Simulation summary

DFT-HSE06 run on ZrDy3Rb3S8 (space group R-3m) (remark: 4f levels left out) finished: calculated band gap = 2.7 eV